orthorhombic Sc$_5$Sn$_2$Bi$_2$ [Cmce] / r2SCAN / saturation magnetisation μ_0M_s: 0.057 T / degree of spin polarisation at the Fermi energy: 69 %
RbAgCrBr6 [P312] / r2SCAN+U+rVV10 / saturation magnetisation μ_0M_s: 0.078 T / degree of spin polarisation at the Fermi energy: 100 %
monoclinic CsRbPuO$_3$ [C2/c] / r2SCAN / saturation magnetisation μ_0M_s: 0.32 T
monoclinic Y$_5$Pt$_2$O$_{12}$ [C2/m] / r2SCAN / saturation magnetisation μ_0M_s: 0.046 T / degree of spin polarisation at the Fermi energy: -91 %
monoclinic Tl$_2$PaBr$_4$F$_2$ [C2/m] / r2SCAN+rVV10 / saturation magnetisation μ_0M_s: 0.045 T
monoclinic VPO$_4$·2H$_2$O [P2$_1$/c] / r2SCAN+U / saturation magnetisation μ_0M_s: 0.21 T
cubic MoCo$_{10}$B$_3$ [Fm-3m] / r2SCAN / saturation magnetisation μ_0M_s: 0.91 T / degree of spin polarisation at the Fermi energy: -52 %
trigonal CeCuAsH [P-3m1] / r2SCAN / saturation magnetisation μ_0M_s: 0.18 T / degree of spin polarisation at the Fermi energy: 86 %
rhombohedral K$_3$Np$_3$SnS$_8$ [R-3m] / r2SCAN+rVV10 / saturation magnetisation μ_0M_s: 0.31 T / degree of spin polarisation at the Fermi energy: 69 %
C12H16FeN2O8 [P-1] / r2SCAN+rVV10 / saturation magnetisation μ_0M_s: 0.14 T
trigonal Cr$_3$SCl$_7$ [P3m1] / r2SCAN+U+rVV10 / saturation magnetisation μ_0M_s: 0.44 T
Rb2BiCo3F12 [C2/m] / r2SCAN+U / saturation magnetisation μ_0M_s: 0.082 T
monoclinic Rb$_3$Ce$_2$NpS$_6$ [C2/m] / r2SCAN+rVV10 / saturation magnetisation μ_0M_s: 0.20 T
Ba3Ca2Mg3 [Immm] / r2SCAN / saturation magnetisation μ_0M_s: 0.003 T / degree of spin polarisation at the Fermi energy: 23 %
cubic Nb$_3$Co$_3$N [Fd-3m] / r2SCAN / saturation magnetisation μ_0M_s: 0.62 T / degree of spin polarisation at the Fermi energy: 9 %
NaAg2TeCl8 [P2/m] / r2SCAN+rVV10 / saturation magnetisation μ_0M_s: 0.039 T / degree of spin polarisation at the Fermi energy: -100 %